First-principles data

RaSrBiI [R3m, #160] was studied in HSE, where its calculated direct gap E$_g$^dir equals 1.50 eV, its calculated band gap with SOC equals 0.99 eV and its calculated minimum vertical band gap in the presence of SOC equals 0.99 eV.
Co$_2$ZrSn [P6$_3$/mmc, #194] was studied in r²SCAN, where its average Bader charge of Co equals -0.68 e, its average Bader charge of Zr equals 1.55 e and its average Bader charge of Sn equals -0.18 e.